InAlO₃ [#161] was studied in PBEsol, where its unit-cell volume (hexagonal axes, Z = 6) equals 307.0 Å³. Within MACE-MPA-0 (machine-learned potential), B2 YZn is found to have a unit-cell volume (2 atoms) of 45.73 Å³. Ti2SeS [Pmm2] was studied in GFN1-xTB (tight binding), where its unit-cell volume equals 68.64 Å³ and its number of formula units Z equals 1. Within r2SCAN, CrNi₃As₂ [#72] is found to have a unit-cell volume of 312.5 Å³ and a number of formula units Z of 4. V₂RuRh [#47] was studied in r2SCAN, where its unit-cell volume equals 107.8 Å³ and its number of atoms in the cell equals 8. Within rVV10, AuF2 [Pbca] is found to have a unit-cell volume (Z = 4) of 189.4 Å³. MgO₂ [#63] was studied in LDA, where its unit-cell volume (12 atoms) equals 117.0 Å³. RaCaSbH [P4/nmm] was studied in r2SCAN, where its unit-cell volume equals 233.0 Å³ and its number of atoms in the cell equals 8. Within r2SCAN, Sc5NiGa4 [P4/mmm] is found to have a unit-cell volume of 180.2 Å³, a number of formula units Z of 1 and a volume per atom of 18.02 Å³. MgSbS2I [C2/m] was studied in r²SCAN+SOC, where its unit-cell volume (20 atoms) equals 517.7 Å³ and its volume per atom equals 25.89 Å³. CsFe2O3Cl [R3m] was studied in PBE, where its unit-cell volume (hexagonal axes, 21 atoms) equals 574.6 Å³ and its volume per atom equals 27.36 Å³. ScInHfS₅ [#186] was studied in r²SCAN+rVV10, where its unit-cell volume (16 atoms) equals 370.2 Å³ and its volume per atom equals 23.14 Å³. Mn2Au3Al [Cmmm] was studied in r2SCAN, where its unit-cell volume (Z = 4) equals 391.2 Å³. CsTaAs₂O₈ [#12] was studied in HSE06, where its unit-cell volume (Z = 2) equals 446.8 Å³. Sr₂AmNbO₆ [#14] was studied in r2SCAN, where its unit-cell volume equals 292.4 Å³, its number of atoms in the cell equals 20 and its volume per atom equals 14.62 Å³. Within PET-OMat-S (machine-learned potential), Ru2CuAl9 [P-3m1] is found to have a unit-cell volume of 174.6 Å³ and a number of atoms in the cell of 12. Cs₂Mn₃HfF₁₂ [#166] was studied in PBE+U, where its unit-cell volume (hexagonal axes, Z = 3) equals 1038 Å³. YPt₂Al₂ [#129] was studied in r2SCAN, where its unit-cell volume equals 181.8 Å³ and its number of atoms in the cell equals 10. Within r2SCAN, HfTiTa₂Ge₂ [#107] is found to have a unit-cell volume of 212.1 Å³ and a number of formula units Z of 2. Zr2TiN3 [Immm] was studied in PET-OMAD-S (machine-learned potential), where its unit-cell volume (Z = 2) equals 132.2 Å³ and its volume per atom equals 11.02 Å³. Within HSEsol, 3R-CuInO₂ is found to have a unit-cell volume (hexagonal axes, 12 atoms) of 160.0 Å³. Within PBEsol, ordered PtNiGe₀.₇₅Si₁.₂₅ [#6] is found to have a unit-cell volume of 222.2 Å³ and a number of atoms in the cell of 16. Pb₅ZnSTe₅ [#156] was studied in r²SCAN+rVV10, where its unit-cell volume (Z = 1) equals 472.7 Å³. Within r2SCAN, LiAlSiS₄ [#23] is found to have a unit-cell volume (14 atoms) of 325.2 Å³.